Calculations on TaCl4 [Immm] with DFT-PBE yield an energy of formation of -1.36 eV per atom. When TaCl4 (phase not stated) is measured, the formation enthalpy is -167.7 kcal/mol (298 K).